## strontium borophosphate in P3₁21
r2SCAN results
formation energy from the elements: -2.91 eV per atom